Calculated properties

V₂MnS₂Se₂ in C2/m, UUD spin structure by DFT-r2SCAN (remark: doubtful) → energy relative to the solution from a ferromagnetic initial guess -51.15 meV per Mn atom